Calculated properties

formula	symmetry	theory	result
ZrRh	Cmcm	r2SCAN meta-GGA	volume of the unit cell 289.1 Å³; number of atoms in the cell 16
Ca₂Rh₅B₄	Fmmm	r2SCAN meta-GGA	conventional cell volume 598.8 Å³; number of atoms in the cell 44
CsDyZnTe₃	Cmcm	r2SCAN meta-GGA	unit cell volume (Z = 4) 881.5 Å³
NiRu	P4/mmm	DFT (PBE)	unit cell volume 24.94 Å³; number of formula units Z 1